First-principles data

Hf3BN2 (Immm), (010) surface by r2SCAN => r2SCAN molecular adsorption energy of N₂ -0.57 eV